DFT results

Bi₂CuSbO₆ (P2₁/c), bismuth-on-copper antisite defect (Bi_Cu); r2SCAN with HSE06 band edges (remark: further charges may be stable); transition level above valence band (+2/0): 1.75 eV; transition level below conduction band (+2/0): 1.13 eV
Hf-Au compound HfAu (P4/nmm); RPA@r2SCAN; formation energy: -0.5 eV/atom
GeAsSe (C2/m), selenium-site nitrogen (N_Se); r2SCAN+rVV10 with HSE06 band edges; unpaired electrons (charge 0): 1; unpaired electrons (charge -1): 0.00
Au-In compound Au₂In (I4/mmm); vdW-DF3-opt2; density of states within about 0.2 eV of the Fermi level: 0.324 states/eV per atom; mean Fermi velocity: 11.57 10⁵ m/s
niobium vanadium fluoride (NbVF₆) (Fm3̄m); r2SCAN+U and HSE06 (remark: has imaginary modes); static dielectric constant: 5
thulium osmium boride (TmOsB₄) (Pbam), Mössbauer signal from 189Os nuclei; DFT-r2SCAN; isomer shift against a source of ¹⁸⁹Ir (Os): 0.11 mm/s
HfZr2S4Se2 (Cm); vdW-DF3-opt1; energy of mixing from Hf3S4Se2 and Zr3S4Se2 in the P31m structure: 0.398 meV/atom
gadolinium tungsten oxide (Gd₂WO₆) (P2₁2₁2₁); DFT-r2SCAN; hole mass (along a): 10 m_e; hole mass (along c): 19 m_e; hole mass (along b): 24 m_e
MoRh2 (Immm); DFT-PBEsol; volume: 14 Å³/atom
Zr-Au-Al compound ZrAuAl (P6₃mc); HSEsol; theoretical band gap: 0.0 eV
Sr-In-Ga compound Sr₂In₇Ga (P4̄m2); DFT-r2SCAN; electrons per atom (filled shells, In 5s): 1.1; band centre from the Fermi level (filled shells, In 5s): -5.99 eV; electrons per atom (filled shells, In 5p): 2.3; band centre from the Fermi level (filled shells, In 5p): -3.11 eV; electrons per atom (filled shells, Ga 4s): 1.3; band centre from the Fermi level (filled shells, Ga 4s): -5.77 eV
wurtzite mercury selenide(213̄0) slab; DFT-PBEsol; surface energy: 0.2 J/m2